r2SCAN run on Pt2Au2ZrO5 (space group Pm) finished: unit cell volume (Z = 8) = 1046 Å³, volume per atom = 13.08 Å³
r2SCAN run on AgNpS₅Sr₂ (space group Cmc2₁) finished: unit-cell volume = 879.5 Å³, number of formula units Z = 4
PBEsol run on Ge₃Pd₄Si (space group Pm) finished: volume of the conventional unit cell = 124.1 Å³, number of formula units Z = 1
r2SCAN+rVV10 run on Ga₂Te₄Zn (space group I4̄2m) finished: volume of the conventional unit cell (Z = 2) = 419.2 Å³
r2SCAN run on B₂CLaPt₂ (space group I4/mmm) finished: unit-cell volume = 162.1 Å³, number of atoms in the cell = 12
optB86b-vdW run on Hf₅In (space group P6̄2m) finished: unit-cell volume = 130.0 Å³, number of formula units Z = 1, volume per atom = 21.67 Å³
r2SCAN+rVV10 run on Mg3GaO (space group Pm-3m) finished: conventional cell volume = 75.40 Å³, number of atoms in the cell = 5
r2SCAN run on LaTaON2 (space group Cc) finished: unit cell volume = 266.0 Å³, number of atoms in the cell = 20
r2SCAN run on Na₂O₆TeTi (space group R3̄) finished: cell volume (hexagonal axes, Z = 6) = 742.2 Å³, volume per atom = 12.37 Å³
r2SCAN run on Hf2GeSn (space group R3m) finished: volume of the conventional unit cell (hexagonal axes, 12 atoms) = 268.8 Å³
LAK run on BrIP₂Pb₄ (space group P2/m) finished: volume of the conventional unit cell = 264.1 Å³, number of formula units Z = 1
PET-OMAD-S (machine-learned potential) run on Bi₃PPt₂ (space group P2₁) finished: unit-cell volume = 272.3 Å³, number of formula units Z = 2
r2SCAN run on RuSiZr (space group Pnma) finished: unit cell volume = 193.6 Å³, number of formula units Z = 4, volume per atom = 16.14 Å³
r2SCAN run on Mg₃NP (space group Pnma) finished: volume of the conventional unit cell = 288.4 Å³, number of formula units Z = 4, volume per atom = 14.42 Å³
LDA run on Hf2Si3C5 (space group R3m) finished: unit-cell volume (hexagonal axes) = 363.7 Å³, number of formula units Z = 3, volume per atom = 12.12 Å³
MACE-MPA-0+D3(BJ) (machine-learned potential) run on O₆Pb₂SbSc (space group Imm2) finished: cell volume = 274.5 Å³, number of atoms in the cell = 20